{"compound": "PdGe₄", "space_group": "#125", "method": "r2SCAN+rVV10", "ΔH_f [eV atom⁻¹]": 0.08}
{"compound": "RbGe₂₆Te₂₇", "space_group": "#225", "system": "no spin", "method": "HSEsol", "ΔH_f [eV atom⁻¹]": -0.06}
{"compound": "TaCoIr2", "space_group": "I-4m2", "method": "r2SCAN+rVV10", "remark": "doubtful: it includes the strain energy of another functional's geometry", "ΔH_f [eV atom⁻¹]": -0.38}
{"compound": "Na₄BiInO₆", "space_group": "#5", "method": "r2SCAN meta-GGA", "ΔH_f [eV atom⁻¹]": -1.67}
{"compound": "Ta2Ru6B", "space_group": "Fm-3m", "method": "r2SCAN meta-GGA", "ΔH_f [eV atom⁻¹]": -0.37}
{"compound": "PrPdGa₂", "space_group": "#63", "method": "r2SCAN meta-GGA", "ΔH_f [eV atom⁻¹]": -0.80}
{"compound": "Ag₂HgAuF₈", "space_group": "#2", "method": "r2SCAN meta-GGA", "ΔH_f [eV atom⁻¹]": -1.32}
{"compound": "W₂Mo₃Ni", "space_group": "#47", "method": "r2SCAN+rVV10", "ΔH_f [eV atom⁻¹]": 0.38}
{"compound": "CsKAu₂Cl₈", "space_group": "#2", "system": "2 + 2 superlattice", "method": "r2SCAN meta-GGA", "ΔH_f [eV atom⁻¹]": -1.13}
{"compound": "Y₃PdGe₃", "space_group": "#12", "method": "r2SCAN meta-GGA", "ΔH_f [eV atom⁻¹]": -1.01}
{"compound": "AgAu₂AsTe₄", "space_group": "#121", "method": "DFT (PBEsol)", "ΔH_f [eV atom⁻¹]": 0.06}
{"compound": "RbC2N2I3", "space_group": "Pmmn", "method": "DFT-LDA", "remark": "doubtful: it includes the strain energy of another functional's geometry", "ΔH_f [eV atom⁻¹]": -0.14}
{"compound": "Zr₃Mn₂Ga₆", "space_group": "#59", "method": "r2SCAN meta-GGA", "ΔH_f [eV atom⁻¹]": -0.55}
{"compound": "MnCo2InN", "space_group": "P4/mmm", "method": "r2SCAN meta-GGA", "ΔH_f [eV atom⁻¹]": -0.10}
{"compound": "Ba₂Au", "space_group": "#225", "method": "r2SCAN meta-GGA", "ΔH_f [eV atom⁻¹]": -0.52}
{"compound": "HfZrTiTeS₅", "space_group": "#1", "method": "r2SCAN+D3(BJ)", "ΔH_f [eV atom⁻¹]": -1.62}
{"compound": "Ni2MnTe3", "space_group": "P21/m", "method": "r2SCAN+rVV10", "ΔH_f [eV atom⁻¹]": -0.28}
{"compound": "RbZnScCl6", "space_group": "P-31c", "method": "r2SCAN+rVV10", "ΔH_f [eV atom⁻¹]": -2.11}
{"compound": "Nb₅RuSi₂", "space_group": "#115", "method": "DFT (PBEsol)", "ΔH_f [eV atom⁻¹]": -0.52}
{"compound": "Ba₂HfO₄", "space_group": "#139", "method": "r2SCAN+rVV10", "ΔH_f [eV atom⁻¹]": -3.51}
{"compound": "Cu₆TiGeS₈", "space_group": "#216", "method": "r2SCAN meta-GGA", "ΔH_f [eV atom⁻¹]": -0.58}
{"compound": "Mg₃WON₃", "space_group": "#221", "method": "r2SCAN meta-GGA", "ΔH_f [eV atom⁻¹]": -1.39}
{"compound": "Na₄TlI₅", "space_group": "#71", "method": "rev-vdW-DF2", "ΔH_f [eV atom⁻¹]": -1.38}
{"compound": "Cs₃RbAu₂HCl", "space_group": "#6", "method": "HSE06 hybrid DFT", "ΔH_f [eV atom⁻¹]": -0.66}